First-principles data

compound	space group	method	remark	d ln μ/d ln V of the magnetic moment μ	K [GPa]
IrFe4V	C2/m, monoclinic	r²SCAN	-	0.88	186
Cr3Mo3Ge2	Pmm2, orthorhombic	r²SCAN	-	3.47	164
Mn2Ir6B	Fm-3m	r²SCAN	-	0.62	269
Pt5Rh2Ni5	C2/m, monoclinic	r²SCAN	-	1.09	234
Ca3La4	I4/mmm	r²SCAN	-	2.40	20.2
GdSb2	Cmce, orthorhombic	r²SCAN+rVV10	-	0.03	62.7
AgVTi2	P4/mmm, tetragonal	r²SCAN	-	2.88	113
Co2RuGaC	P4/mmm	r²SCAN	-	2.32	224
CaGa3(BO3)4	R32	r²SCAN	-	0.18	165
NbTa4S8	P63/mmc, hexagonal	r²SCAN	-	1.67	93.6
Pt12FeMn3	P4/mmm, tetragonal	r²SCAN	-	0.43	232
Co5CuTe8	F-43m, cubic	r²SCAN	-	2.77	73.2
Al2CuNi9	P4/mmm, tetragonal	r²SCAN	-	1.07	202
Ti5MnSe10	P-1, triclinic	r²SCAN	-	1.02	40.2
Mn2TbSi2	I4/mmm, tetragonal	r²SCAN	4f moments left out	1.36	84.2
Ni8Hf	I4/mmm, tetragonal	r²SCAN	-	1.71	203
Mg5MnAu6	Immm	r²SCAN	-	0.24	95.5
PtRhV2	P4/mmm, tetragonal	r²SCAN	-	7.40	221
VNi3Se2S2	Cmm2, orthorhombic	r²SCAN	-	0.94	47.4
Ba2SrCa	F-43m	r²SCAN	-	0.43	11.1
Ga2CuPt4Cr	P4/mmm, tetragonal	r²SCAN	-	0.46	204
SnFeBa2O6	P4/mmm, tetragonal	r²SCAN+U	-	0.34	153
Ga2Rh3Ni	P-3m1, trigonal	r²SCAN	-	0.53	217
Pt9Pd2Rh	P4/mmm, tetragonal	r²SCAN	-	4.97	247